DFT results

formula	symmetry	theory	volume [Å³/atom]
sodium lutetium fluoride (Na$_3$LuF$_7$)	Cm	r2SCAN	13.6
CsK$_2$TeCl	Cmcm	r²SCAN+rVV10	43.0
MgTaZn2	Fm-3m	HSE12	16.4
PtPbSr2O6	P21/c	r2SCAN	13.6